trigonal Ba3CoV2O9 in P-3m1, #164; PBE+U; volume of the conventional unit cell (15 atoms) 193.8 Å³; volume per atom 12.92 Å³
monoclinic CdHg2Zn5Se8 in Pm, #6; Stillinger-Weber (force field); volume of the conventional unit cell 393.1 Å³; number of atoms in the cell 16
antifluorite Rb2S in Fm-3m; DFT (PBEsol); unit cell volume (Z = 4) 446.7 Å³
cubic Zr4Rh4AsP3 in P-43m, #215; DFT (PBEsol); unit-cell volume 210.4 Å³; number of formula units Z 1
LaAuZnGa2 in I-4m2; HSE06 hybrid DFT; cell volume (10 atoms) 203.7 Å³
hexagonal titanium mononitride in P-6m2, #187; OFR2; volume of the unit cell 19.42 Å³; number of atoms in the cell 2; volume per atom 9.710 Å³
tetragonal BaNiPtInGe in P4/nmm, #129; r2SCAN meta-GGA; cell volume V (Z = 2) 213.1 Å³
hexagonal bismuth telluride chloride in P6_3mc, #186; r2SCAN+D3(BJ); unit cell volume (Z = 2) 198.0 Å³